hybrid DFT (HSE06) run on tetragonal rubidium tetraperoxotantalate (I-42m) finished: volume of the unit cell = 415.9 Å³, number of atoms in the cell = 24